TaTi2InZn2O10 (space group No. 57); r2SCANh; unit cell volume 780.8 Å³; number of formula units Z 4; volume per atom 12.20 Å³